CsGaTe$_{2}$ (P$\bar{1}$); WC; directionally averaged hole effective mass (harmonic mean) 0.818 m_0
NbMo$_{4}$ (P$\bar{1}$); GGA-PBEsol; DOS within ~0.4 eV of E$_{F}$ 0.533 states/eV per atom; highest zone-center phonon frequency of the computed cell 269.6 1/cm
Li$_{2}$HgSnSeTe$_{3}$ (Cm); PET-OMat-S (machine-learned potential); lowest optical-branch frequency at the BZ center (negative for an imaginary mode) 30.68 1/cm
La$_{2}$Co$_{3}$RuSi$_{4}$ (P$\bar{4}$m2); r²SCAN; La 5d electron count per atom (filled states) 2.3; occupied La 5d band center relative to the Fermi level -2.89 eV; La 4f electron count per atom (filled states) 0.2; occupied La 4f band center relative to the Fermi level -2.01 eV; Co 3d electron count per atom (filled states) 8.0; occupied Co 3d band center relative to the Fermi level -1.87 eV
PdAsS (Pbcn); r²SCAN+rVV10 shifted to the HSE06 gap; calculated onset energy in excess of the band gap E$_{g}$ 0.28 eV; photon energy hν at the 10 per micron onset of direct absorption 2.08 eV; direct-transition absorption coefficient α(589 nm) 10 per μm; ideal PCE at 0.5 μm absorber thickness (direct transitions only) 23.7 %
La$_{3}$ZnGa$_{2}$ (P$\bar{3}$m1); r²SCAN; PDOS(E$_{F}$) of lanthanum 5d orbitals per eV per atom of La 1.08; PDOS(E$_{F}$) of lanthanum 4f orbitals per eV per atom of La 0.11; PDOS(E$_{F}$) of zinc 3d orbitals per eV per atom of Zn 0.013; PDOS(E$_{F}$) of gallium 4s orbitals per eV per atom of Ga 0.034; PDOS(E$_{F}$) of gallium 4p orbitals per eV per atom of Ga 0.46
CaLa$_{2}$B$_{10}$O$_{19}$ (C2); r²SCAN (remark: signs depend on the cell's orientation); linear EO (Pockels) coefficient r$_{12}$ -1.52 pm/V; linear EO (Pockels) coefficient r$_{61}$ -0.99 pm/V; linear EO (Pockels) coefficient r$_{43}$ 0.50 pm/V; linear EO (Pockels) coefficient r$_{22}$ -0.43 pm/V; linear EO (Pockels) coefficient r$_{52}$ 0.38 pm/V; linear EO (Pockels) coefficient r$_{32}$ 0.21 pm/V
Ti$_{3}$Co$_{2}$Au (P4/mmm); r²SCAN; magnetic moment 0.43 μB per atom
PbCdSnS3 (P3m1), +1.5% biaxial strain in the (0001) plane, other dimensions held; GGA-PBEsol; lowest optical-branch frequency at the BZ center (negative for an imaginary mode) 49.54 1/cm
cinnabar-type HgSe, temperature: 600, carriers: electrons, doping: 19; r²SCAN's bands with HSE06+D3's correction to the gap (with spin-orbit coupling); calculated band gap in the presence of spin-orbit coupling 1.24 eV; vs measured: HgSe (F-43m): band gap = 0.0 eV (zero-gap material)
YCo$_{3}$P$_{2}$ (C2/m); r²SCAN; resistivity–mean free path product along the worst axis 89.9 ×10⁻¹⁶ Ω m²; spin polarization of the current 12 %
CaNiAlSi$_{2}$ (I$\bar{4}$m2); r²SCAN; shear modulus G 66.0 GPa; modulus of elasticity in tension 163 GPa; lateral contraction ratio ν 0.23; crystallographic density D$_{x}$ 3.68 g/cm3; hydrostatic bulk modulus 101 GPa; universal elastic anisotropy (A$_{U}$) 0.15